Simulation summary

RhPt (R-3m, #166)
functional: DFT-r2SCAN
V_zz at the Rh nucleus: 1.40 ×10²¹ V/m²
Rh-site field-gradient asymmetry parameter: 0.00

Ca7Pd2Ag2 (Imm2)
functional: DFT-r2SCAN
minimum calcium–palladium bond distance d_min: 2.96 Å
minimum calcium–silver bond distance d_min: 3.11 Å